{"compound": "Gd2O2CN2", "space_group": "P-3m1", "method": "DFT-r2SCAN", "shear modulus [GPa]": 26.6, "Young's modulus [GPa]": 74.5, "Poisson ratio": 0.40, "density [g/cm³]": 6.31, "hydrostatic bulk modulus [GPa]": 123, "universal anisotropy index": 4.9}
{"compound": "AlAu2Sc", "space_group": "Fm-3m", "method": "DFT-r2SCAN", "shear modulus [GPa]": 22.4, "Young's modulus [GPa]": 63.5, "Poisson ratio": 0.42, "density [g/cm³]": 11, "hydrostatic bulk modulus [GPa]": 129, "universal anisotropy index": 0.51}
{"compound": "Ti2PTe2", "space_group": "R-3m", "method": "r2SCAN+D4", "shear modulus [GPa]": 26, "Young's modulus [GPa]": 64}
{"compound": "CdSr3O4", "space_group": "Pm-3m", "method": "r2SCAN+rVV10", "shear modulus [GPa]": 62, "Young's modulus [GPa]": 155}
{"compound": "SnPd2Tm", "space_group": "Fm-3m", "method": "DFT-r2SCAN", "shear modulus [GPa]": 31.3, "Young's modulus [GPa]": 86.6, "Poisson ratio": 0.39, "density [g/cm³]": 11.1, "hydrostatic bulk modulus [GPa]": 126, "universal anisotropy index": 0.32}
{"compound": "Al8Au4BaGe", "space_group": "P4mm", "method": "DFT-r2SCAN", "shear modulus [GPa]": 47.3, "Young's modulus [GPa]": 121, "Poisson ratio": 0.28, "density [g/cm³]": 7.36, "hydrostatic bulk modulus [GPa]": 90.4, "universal anisotropy index": 0.34}
{"compound": "PbNa", "space_group": "I41/acd", "method": "DFT-r2SCAN", "shear modulus [GPa]": 11.0, "Young's modulus [GPa]": 27.3, "Poisson ratio": 0.25, "density [g/cm³]": 6.11, "hydrostatic bulk modulus [GPa]": 17.8, "universal anisotropy index": 0.14}
{"compound": "AlMnBO4", "space_group": "Pnma", "method": "r2SCAN+U", "shear modulus [GPa]": 90, "Young's modulus [GPa]": 232}
{"compound": "NiMgAs", "space_group": "P4/nmm", "method": "DFT-r2SCAN", "shear modulus [GPa]": 48.1, "Young's modulus [GPa]": 124, "Poisson ratio": 0.29, "density [g/cm³]": 5.68, "hydrostatic bulk modulus [GPa]": 99.2, "universal anisotropy index": 0.13}
{"compound": "Sc4CSb2", "space_group": "I4/mmm", "method": "DFT-r2SCAN", "shear modulus [GPa]": 47.3, "Young's modulus [GPa]": 119, "Poisson ratio": 0.26, "density [g/cm³]": 4.93, "hydrostatic bulk modulus [GPa]": 83.4, "universal anisotropy index": 0.83}
{"compound": "InGe2P", "space_group": "Cm", "method": "r2SCAN+rVV10", "shear modulus [GPa]": 37, "Young's modulus [GPa]": 92}
{"compound": "rhombohedral C60 polymer (C)", "space_group": "R-3m", "method": "r2SCAN+rVV10", "shear modulus [GPa]": 40.7, "Young's modulus [GPa]": 98.2, "Poisson ratio": 0.21, "density [g/cm³]": 2.02, "hydrostatic bulk modulus [GPa]": 38.2, "universal anisotropy index": 15, "experiment": "C (diamond, Fd-3m): shear modulus 535.7 GPa, Young's modulus 1143 GPa, Poisson's ratio 0.07 (indenter), bulk modulus 442 GPa (isothermal); C (phase not stated): density 3.5 g/cm³ (293 K, higher of two allotrope values)"}
{"compound": "MgRbAs", "space_group": "P4/nmm", "method": "DFT-r2SCAN", "shear modulus [GPa]": 18, "Young's modulus [GPa]": 43}
{"compound": "ScZnGa5", "space_group": "P4/mmm", "method": "DFT-r2SCAN", "shear modulus [GPa]": 20.5, "Young's modulus [GPa]": 56.1, "Poisson ratio": 0.37, "density [g/cm³]": 6.19, "hydrostatic bulk modulus [GPa]": 72.2, "universal anisotropy index": 0.97}
{"compound": "CuPd6Y", "space_group": "P4/mmm", "method": "DFT-r2SCAN", "shear modulus [GPa]": 43.4, "Young's modulus [GPa]": 119, "Poisson ratio": 0.37, "density [g/cm³]": 10.4, "hydrostatic bulk modulus [GPa]": 153, "universal anisotropy index": 1.8}
{"compound": "Sr2Au2Ga", "space_group": "C2/c", "method": "DFT-r2SCAN", "shear modulus [GPa]": 16.4, "Young's modulus [GPa]": 44.2, "Poisson ratio": 0.35, "density [g/cm³]": 8.19, "hydrostatic bulk modulus [GPa]": 47.2, "universal anisotropy index": 0.51}
{"compound": "Al2Mo3Nb3", "space_group": "R32", "method": "DFT-r2SCAN", "shear modulus [GPa]": 92.4, "Young's modulus [GPa]": 240, "Poisson ratio": 0.30, "density [g/cm³]": 7.94, "hydrostatic bulk modulus [GPa]": 199, "universal anisotropy index": 0.31}
{"compound": "Al6Be2Ru3Sc", "space_group": "P6/mmm", "method": "DFT-r2SCAN", "shear modulus [GPa]": 103, "Young's modulus [GPa]": 252}
{"compound": "Ru3Ta2Si2", "space_group": "R3m", "method": "DFT-r2SCAN", "shear modulus [GPa]": 111, "Young's modulus [GPa]": 290, "Poisson ratio": 0.31, "density [g/cm³]": 11.2, "hydrostatic bulk modulus [GPa]": 249, "universal anisotropy index": 0.04}
{"compound": "(C6H6O2)(C10H2N4)", "space_group": "P-1", "method": "r2SCAN+rVV10", "shear modulus [GPa]": 4.2, "Young's modulus [GPa]": 11.5, "Poisson ratio": 0.36, "density [g/cm³]": 1.50, "hydrostatic bulk modulus [GPa]": 12.9, "universal anisotropy index": 11}
{"compound": "ordered Cs0.5RbK0.5TeO3", "space_group": "P321", "method": "DFT-r2SCAN", "shear modulus [GPa]": 10.0, "Young's modulus [GPa]": 26.3, "Poisson ratio": 0.31, "density [g/cm³]": 4.06, "hydrostatic bulk modulus [GPa]": 22.7, "universal anisotropy index": 0.46}
{"compound": "C7H4O2ClF", "space_group": "P-1", "method": "r2SCAN+rVV10", "shear modulus [GPa]": 6.9, "Young's modulus [GPa]": 18.2, "Poisson ratio": 0.31, "density [g/cm³]": 1.84, "hydrostatic bulk modulus [GPa]": 14.1, "universal anisotropy index": 7.4}
{"compound": "Ag3Mg2Ba", "space_group": "Cmcm", "method": "DFT-r2SCAN", "shear modulus [GPa]": 15, "Young's modulus [GPa]": 40}
{"compound": "Ca2HoTaO6", "space_group": "P21/c", "method": "DFT-r2SCAN", "shear modulus [GPa]": 86.5, "Young's modulus [GPa]": 219, "Poisson ratio": 0.27, "density [g/cm³]": 6.68, "hydrostatic bulk modulus [GPa]": 156, "universal anisotropy index": 0.17}
{"compound": "DyAlO3", "space_group": "Pnma", "method": "DFT-r2SCAN", "shear modulus [GPa]": 127, "Young's modulus [GPa]": 317, "Poisson ratio": 0.25, "density [g/cm³]": 7.78, "hydrostatic bulk modulus [GPa]": 212, "universal anisotropy index": 0.23, "experiment": "density 7.702 g/cm³ (perovskite, from unit-cell volume)"}
{"compound": "CuRhNiSr", "space_group": "R3m", "method": "DFT-r2SCAN", "shear modulus [GPa]": 33.4, "Young's modulus [GPa]": 87.9, "Poisson ratio": 0.32, "density [g/cm³]": 6.61, "hydrostatic bulk modulus [GPa]": 75.7, "universal anisotropy index": 4.3}
{"compound": "ordered Hf0.5Ti0.5Ni2Al", "space_group": "P-6m2", "method": "DFT-r2SCAN", "shear modulus [GPa]": 70.7, "Young's modulus [GPa]": 186, "Poisson ratio": 0.32, "density [g/cm³]": 7.85, "hydrostatic bulk modulus [GPa]": 170, "universal anisotropy index": 0.32}
{"compound": "KV8O14", "space_group": "Pmc21", "method": "DFT-r2SCAN", "shear modulus [GPa]": 85, "Young's modulus [GPa]": 214}
{"compound": "Ru2Pt3", "space_group": "R-3m", "method": "DFT-r2SCAN", "shear modulus [GPa]": 107, "Young's modulus [GPa]": 285, "Poisson ratio": 0.34, "density [g/cm³]": 17.9, "hydrostatic bulk modulus [GPa]": 287, "universal anisotropy index": 1.3}
{"compound": "CoU2S5", "space_group": "C2/c", "method": "DFT-r2SCAN", "shear modulus [GPa]": 34.8, "Young's modulus [GPa]": 90.7, "Poisson ratio": 0.30, "density [g/cm³]": 7.31, "hydrostatic bulk modulus [GPa]": 74.5, "universal anisotropy index": 0.99}
{"compound": "LaYO3", "space_group": "Ibca", "method": "DFT-r2SCAN", "shear modulus [GPa]": 52.2, "Young's modulus [GPa]": 139, "Poisson ratio": 0.33, "density [g/cm³]": 5.51, "hydrostatic bulk modulus [GPa]": 133, "universal anisotropy index": 0.15}
{"compound": "PtVTi2N", "space_group": "P4/mmm", "method": "DFT-r2SCAN", "shear modulus [GPa]": 121, "Young's modulus [GPa]": 307, "Poisson ratio": 0.26, "density [g/cm³]": 8.96, "hydrostatic bulk modulus [GPa]": 218, "universal anisotropy index": 0.24}